Calculated properties

| crystal | symmetry | system | method | remark | highest optical phonon frequency at Γ [cm-1] |
|---|---|---|---|---|---|
| wurtzite-stannite ZnAg2SiS4 | - | - | r2SCAN | without LO-TO splitting | 527 |
| dipotassium telluride | Cmcm, orthorhombic | - | r2SCAN | without LO-TO splitting | 144 |
| ordered Cd0.2Hg0.4Zn0.4Se | I-4m2, tetragonal | - | MACE-MPA-0 (machine-learned potential) | without LO-TO splitting | 201 |
| ordered AgAlS0.5Se1.5 | C2, monoclinic | uniaxially strained by +1.2% along [100] | r2SCAN | without LO-TO splitting | 415 |
| CrCdF6 | R-3, rhombohedral | - | r²SCAN+U | without LO-TO splitting | 630 |
| NiPt2Fe | P4/mmm, tetragonal | -2.25% [001] uniaxial strain, lateral dimensions fixed | MACE-MPA-0 (machine-learned potential) | without LO-TO splitting | 225 |
| Ir2HfSi2 | I4/mmm, tetragonal | - | PET-OMat-S (machine-learned potential) | without LO-TO splitting | 574 |
| NbAl2KO6 | R3, rhombohedral | - | PBEsol | without LO-TO splitting | 764 |
| Mg2YPt2 | I4/mmm | - | PET-OMat-S (machine-learned potential) | without LO-TO splitting | 348 |
| Sn2CoDy | P-1, triclinic | - | r2SCAN | without LO-TO splitting | 261 |
| ordered Cd0.5Zn0.5Te | R3m, rhombohedral | (0001) biaxial strain, ε = -2% | PBEsol | without LO-TO splitting | 181 |
| Ca4AsTe2Cl | I4/mmm | - | r2SCAN | without LO-TO splitting | 214 |
| minrecordite CaZnC2O6 | - | - | r2SCAN | without LO-TO splitting | 1425 |
| Sm2CoS2O14Te2 | P-1, triclinic | - | r²SCAN+U | without LO-TO splitting | 1165 |
| K3Cu2HP4O14 | P-1 | - | r2SCAN | has imaginary modes; without LO-TO splitting | 1420 |
| Li2GeMoN4 | I-4 | -1% biaxial strain in the (001) plane | HSE06 | without LO-TO splitting | 961 |
| pyrite-type platinum diphosphide | - | - | r2SCAN | without LO-TO splitting | 506 |
| PbInNa2 | F-43m, cubic | - | PET-OMAD-S (machine-learned potential) | without LO-TO splitting | 149 |
| chalcopyrite zinc tin nitride | - | at a pressure of 5 GPa | PBEsol | without LO-TO splitting | 664 |
| beta-MoB | Cmcm | - | MACE-MPA-0 (machine-learned potential) | without LO-TO splitting | 675 |
| Mn3GeN2 | P63/mmc, hexagonal | - | MACE-MPA-0 (machine-learned potential) | without LO-TO splitting | 318 |
| Nb2MgO5 | Cmcm, orthorhombic | lattice parameters set to MgTi2O5 values | PBEsol | without LO-TO splitting | 903 |
| ordered Sr1.75Ca0.25As | R3m, rhombohedral | - | HISS | without LO-TO splitting | 185 |
| TaW5Rh2 | P-4m2 | - | MACE-MPA-0 (machine-learned potential) | without LO-TO splitting | 164 |
| Na2Al2Si3O10·2H2O | Fdd2, orthorhombic | - | r2SCAN | without LO-TO splitting | 3705 |
| Al5P4Sb | Cm | - | PBEsol | without LO-TO splitting | 431 |
| Ruddlesden-Popper dicalcium manganate | I41/acd, tetragonal | - | r²SCAN+U | without LO-TO splitting | 838 |
| ordered Hf0.5Zr0.5Pd2 | F-43m, cubic | - | MACE-MPA-0 (machine-learned potential) | without LO-TO splitting | 314 |
| RhPdY2 | P4/mmm, tetragonal | - | rev-vdW-DF2 | without LO-TO splitting | 200 |
| ordered In0.6Al0.4P0.8Sb0.2 | R3m, rhombohedral | - | PBEsol | without LO-TO splitting | 415 |
| SnCs2Cl4I2 | I4/mmm, tetragonal | - | PBEsol | without LO-TO splitting | 274 |
| SnPd2Ba | R-3m, rhombohedral | lattice parameters set to BaRh2Sn values | r2SCAN | without LO-TO splitting | 196 |